Computed values

Within r²SCAN+rVV10, monoclinic Ba<sub>2</sub>P<sub>2</sub>S<sub>6</sub> (P2<sub>1</sub>/c) is found to have an elastic stiffness C44 of 22.6 GPa, an elastic stiffness C55 of 23.1 GPa, an elastic stiffness C66 of 12.6 GPa, an elastic stiffness C15 of -3.1 GPa, an elastic stiffness C25 of -1.0 GPa and an elastic stiffness C35 of -1.3 GPa.
cubic Bi<sub>12</sub>Rh<sub>4</sub>Ca (Im-3) was studied in r²SCAN+rVV10, where its EFG tensor eigenvalue V<sub>zz</sub> for Ca equals 0.00 ×10²¹ V/m², its EFG tensor eigenvalue V<sub>zz</sub> for Bi equals -31.5 ×10²¹ V/m², its η<sub>Q</sub>(Bi) equals 0.24, its unsigned quadrupole coupling constant (QCC) of Bi equals 321 MHz and its position of the highest-frequency peak in the bismuth NQR spectrum equals 53.3 MHz.
Within r²SCAN+rVV10 with HSE06 band edges, the 2D heterostructure CaI<sub>2</sub>/PdS<sub>2</sub> is found to have a conduction band discontinuity ΔE<sub>c</sub> (positive if higher in CaI<sub>2</sub>) of 1.52 eV.
Within r2SCAN, monoclinic LiAcO<sub>4</sub>Te (P2<sub>1</sub>/m) is found to have an electron effective mass along b of 2.9 m_e, an electron effective mass at 4° from [101] of 4.3 m_e and an electron effective mass at 10° from [10−1] of 6.2 m_e.
Within r²SCAN+U, triclinic TaMnCa<sub>2</sub>O<sub>6</sub> (P-1) is found to have an energy above hull (E<sub>hull</sub>) of 0.0 meV/atom, a ρ<sub>calc</sub> of 5.84 g cm⁻³ and a SOC-corrected formation energy of -3.092 eV/atom. Experimentally, CaMn0.5Ta0.5O3 (alloy, orthorhombic perovskite, Pnma) has a density of 5.811 g/cm³ (X-ray density).
Ag5Zn4Sn (P4/mmm) was studied in r2SCAN, where its free-carrier plasma energy without interband screening equals 7.69 eV, its lowest of the three principal unscreened plasma energies equals 6.82 eV, its first (lowest) plasmon energy equals 10.87 eV, its plasmonic figure of merit −ε′/ε″ at 633 nm equals 1.7, its fraction of incident sunlight absorbed by an opaque specimen equals 17 % and its daylight transmittance of a 10 nm film equals 26 %.
Ti3Pd2Zn (P4mm) was studied in MACE-MPA-0 (machine-learned potential) (remark: doubtful: it relaxed to a cell whose proportions differ from the given one's by over 8%), where its frequency of the lowest Γ-point optical mode (negative values denote imaginary frequencies) equals 83.77 1/cm.
trigonal VSrLiF<sub>6</sub> (P312) was studied in r²SCAN+U, where its energy separation to the next valence band of the same spin equals 0.00 eV.
Within r2SCAN, the (113) surface plane of tetragonal Pt<sub>7</sub>Ni<sub>5</sub> (P4/mmm) is found to have a workfunction of 5.12 eV.
Within r²SCAN+U, triclinic NiAsO<sub>3</sub> (P1) is found to have a pressure derivative of the band gap of 1.8 meV/GPa, a theoretical derivative of the band gap with respect to ln V of -0.16 eV, a theoretical dE_g^dir/d ln V of -1.44 eV, a log-log slope of magnetic moment versus volume of 0.03 and a bulk modulus of 89.5 GPa.
Within r²SCAN+D3(BJ), orthorhombic AuF<sub>2</sub> (Cmce) (-1% strain applied along the [001] axis) is found to have a longest F bond length in the first coordination shell of 2.088 angstrom and an avg. transverse strain ε<sub>T</sub> of 0.395 %.
Within r2SCAN, cubic W<sub>4</sub>ScY (F-43m) is found to have a plasma energy of 5.09 eV, a √⟨v_F²⟩ of 4.22 ×10⁵ m/s and a λ × ρ<sub>0</sub> of 8.54 ×10⁻¹⁶ Ω m².
KYSeS (R3m) was studied in r²SCAN+rVV10, where its energy above hull (E<sub>hull</sub>) equals 5 meV/atom, its atomization energy per atom equals 4.89 eV/atom and its ρ<sub>calc</sub> equals 3.68 g cm⁻³.
Within HSE06, Zn substituting for Cr (4-fold site) in CuCr5Se8 (I-4m2) (1 in 10) is found to have a mean density of states in a window of roughly ±0.4 eV centred on E<sub>F</sub> of 0.205 states/eV per atom, a spin polarization ratio near the Fermi energy of 57.61 %, a total magnetization of the cell of 26.06 Bohr magnetons and a max. atomic spin moment m<sub>s</sub> of 3.469 Bohr magnetons.
Within r2SCAN, hexagonal AlZr<sub>6</sub>Sb<sub>2</sub> (P-62m) is found to have a Zr–Al nearest-neighbor distance of 2.73 angstrom and a Zr–Sb nearest-neighbor distance of 2.94 angstrom.
Within r2SCAN, a C<sub>N</sub> center in cubic Y<sub>4</sub>N<sub>3</sub> (Pm-3m) (sublattice concentration 1/24) is found to have a mean density of states in a window of roughly ±0.4 eV centred on E<sub>F</sub> of 0.330 states/eV per atom.
rhombohedral SnHfNi<sub>2</sub>O<sub>6</sub> (R3) was studied in HSE06, where its highest Ni on-site moment magnitude within atom-centered spheres equals 1.70 Bohr magnetons.
inverse perovskite Sr<sub>3</sub>SbN was studied in r²SCAN+rVV10, where its V/N equals 27.6 Å³ per atom.
cubic InMnTa<sub>6</sub> (Pm-3) was studied in r2SCAN, where its number of 5p electrons per indium atom in filled states equals 2.5 and its indium 5p band centre (filled states only, Fermi level at zero) equals -3.34 eV.
Within r2SCAN, tetragonal In<sub>3</sub>CuZr<sub>12</sub> (P4/mmm) is found to have a V/N of 21.7 Å³ per atom.
Within r2SCAN, NiAs-type AlP (P63/mmc) is found to have an Al–P nearest-neighbor distance of 2.52 angstrom.
Within r2SCAN, the (110) surface of Ag3BiCd2O6 (C2/m) (ending in half a plane of Ag over O) is found to have a surface relaxation Δz of the outer Ag atoms (relative to the slab center, outward positive) of -1.09 angstrom.
Ti4GeAs7 (Pm) was studied in r2SCAN, where its plasma energy equals 2.48 eV, its √⟨v_F²⟩ equals 3.94 ×10⁵ m/s, its λ × ρ<sub>0</sub> equals 33.2 ×10⁻¹⁶ Ω m², its min. plasma freq. equals 0.99 eV, its max. plasma freq. equals 3.23 eV and its ρ<sub>0λ</sub> along the best axis equals 20.2 ×10⁻¹⁶ Ω m².
Y2ScInN (P4/mmm) was studied in r2SCAN, where its shear modulus μ equals 72.8 GPa, its Young's modulus of elasticity equals 175 GPa, its Poisson's ratio (μ) equals 0.20, its ρ<sub>calc</sub> equals 5.62 g cm⁻³, its bulk modulus equals 97.4 GPa and its universal anisotropy factor A<sub>U</sub> equals 0.08.